According to HSE06, the (001) facet of Fe$_{3}$Al$_{2}$Si$_{3}$ (space group #2) (top layer Si, then Fe, from the bulk band edges) has a surface ionization energy of 4.38 eV. According to r²SCAN+rVV10 with HSE06 band edges, a Te vacancy defect (VTe) in MgCd$_{2}$Te$_{3}$ (space group #9) (site 4a at 0.37 0.08 0.12, in the growth that favours it most) (remark: further charges may be stable) has a formation energy E$_{f}$ of the defect with charge +2 for a Fermi level at the top of the valence band of 0.05 eV, a formation energy E$_{f}$ of the defect with charge 0 for a Fermi level at the top of the valence band of 2.04 eV, a formation energy E$_{f}$ of the defect with charge -1 for a Fermi level at the top of the valence band of 3.89 eV, a formation energy E$_{f}$ of the defect with charge -2 for a Fermi level at the top of the valence band of 5.72 eV and a formation energy E$_{f}$ of the defect with charge -3 for a Fermi level at the top of the valence band of 8.67 eV. At the the Boltzmann equation for a metal (on r²SCAN's electron-phonon coupling, with PBEsol's spin-orbit correction) level, SrTa7O9 (space group P4/mmm) shows a r2SCAN electron mean free path at 300 K, including any spin-orbit correction of 7.1 nm, an intrinsic (phonon-limited) resistivity ρ at 300 K of 47.25 uOhm cm, a line resistivity at 8 nm linewidth and 300 K (square cross-section, r2SCAN with any spin-orbit coupling correction) of 58.4 uOhm cm, a r2SCAN Drude scattering time τ of electrons at 300 K, including any SOC correction of 13.4 fs, a resistivity anisotropy ρ$_{max}$/ρ$_{min}$ (r2SCAN, with any spin-orbit correction) of 8.48 and a phonon-limited resistivity at 300 K along the most conductive direction (r2SCAN, with any spin-orbit correction) of 33.36 uOhm cm. According to SCAN+rVV10, Ga$_{4}$PAsSb$_{2}$ (space group #160) has an electronic density of states near the Fermi level (within about 0.4 eV) of 0.044 states/eV per atom. At the PBEsol level, Rb2K2CdSb2 (space group R-3m) (remark: doubtful) shows a mean clamped-ion dielectric constant of 5.605, a Tr(κ$_{L}$)/3 at 300 K of 0.649 W/mK, a phonon thermal conductivity κ$_{ph}$ in the plane normal to c at 300 K of 0.692 W/mK, a c-axis lattice thermal conductivity at 300 K of 0.563 W/mK, an orientation-averaged phonon thermal conductivity at 300 K for isotopically pure material of 0.650 W/mK and a mean long-wavelength refractive index of 2.368. According to r²SCAN+U, CaMn$_{3}$V$_{4}$O$_{12}$ (space group #12) has a formation energy from the elements of -2.48 eV atom⁻¹. According to r²SCAN+rVV10, monolayer ZrS$_{3}$ stacked on monolayer ZrNCl has an E$_{bind}$ of 14.11 meV/Å², an interlayer spacing of 3.365 Å and an interfacial dipole of 0.025 eV. According to r2SCAN, Sc$_{3}$ZrRh$_{4}$ (space group #166) has a wavelength of the dip in reflectivity of 420 nm and a reflectance at the local minimum of the reflection spectrum of 31 %. According to PBEsol, SrZnCdF6 (space group P312) has a polycrystalline transverse sound velocity of 2.204 km s⁻¹ and a Debye temperature from elastic wave velocities of 297.4 K. According to r²SCAN+rVV10, monolayer PtSeTe stacked on monolayer Mo$_{x}$W$_{1-x}$Se$_{2}$ (x = 0.75) has an E$_{bind}$ of 15.90 meV/Å², an interlayer spacing of 3.658 Å and an interfacial dipole of -0.091 eV. According to SevenNet-l3i5 (machine-learned potential), PbPdSe$_{2}$O$_{6}$ (space group #15) has a formation energy from the elements of -0.86 eV atom⁻¹. According to r²SCAN+rVV10, InSn2Sb (space group I-42d) has a distance between the nearest indium and tin atoms of 2.81 Å and a distance between the nearest tin and antimony atoms of 2.87 Å. At the r2SCAN level, SrNbO$_{3}$ (space group #127) shows a shear modulus μ of 89.3 GPa, a Young's modulus of elasticity of 230 GPa, a Poisson's ratio σ of 0.29, a ρ of 5.80 g cm⁻³, a B of 177 GPa and an elastic anisotropy index Aᵁ of 0.41. According to r2SCAN, KAg$_{2}$PS$_{4}$ (space group #121) has a bulk modulus of 42 GPa. According to r2SCAN, ScCuP2 (space group P4/nmm) has an Im ε$_{inter}$ at ħω = 0.5 eV of 23, an Im ε$_{inter}$ at ħω = 0.75 eV of 22, an Im ε$_{inter}$ at ħω = 1 eV of 18, an Im ε$_{inter}$ at ħω = 1.25 eV of 16, an Im ε$_{inter}$ at ħω = 1.5 eV of 16 and an Im ε$_{inter}$ at ħω = 2 eV of 16. According to r²SCAN+rVV10, a film of Ga$_{2}$AsP(001) [P$\bar{4}$m2] [zincblende (100)] on Al$_{5}$C$_{3}$N(0001) [P6$_{3}$/mmc] has a separation work of 0.89 J/m2, a shortest distance across the interface of 2.06 Å and an interfacial dipole of 1.23 eV.